First-principles data

BaO(100) (Fm-3m) on Mg2Ge(111) (Fm-3m), fit 2 by r2SCAN+rVV10 with HSE06 band edges → valence band discontinuity ΔE_v (positive if higher in BaO) -2.93 eV, conduction band discontinuity ΔE_c (positive if higher in BaO) -0.126 eV